When Sr2MnZnO2SeS in P3m1 (superlattice with 2/2 periodicity) is calculated with N12-SX, the reflectivity at 589 nm is 13.91 %, the 589 nm refractive index is 2.190, the k at 589 nm is 0.010, the 193 nm refractive index is 2.604 and the k at 193 nm is 1.006. When Al4N2PAs in Amm2 is calculated with MS1, the reflectivity at 589 nm is 20.56 %, the 589 nm refractive index is 2.633, the k at 589 nm is 0.242, the 193 nm refractive index is 2.670 and the k at 193 nm is 2.209. We ran r2SCAN on Zn5Al2 in I4/mmm (at 2.5 GPa) and found that its reflectivity at 589 nm is 67.22 %, its 589 nm refractive index is 3.693, its k at 589 nm is 4.800, its 193 nm refractive index is 0.205 and its k at 193 nm is 2.043. When CaMnO2 in P4/mmm (fixed CaFeO2 cell) is calculated with PBEsol, the reflectivity at 589 nm is 27.93 %, the 589 nm refractive index is 1.543, the k at 589 nm is 1.448, the 193 nm refractive index is 1.721 and the k at 193 nm is 1.060.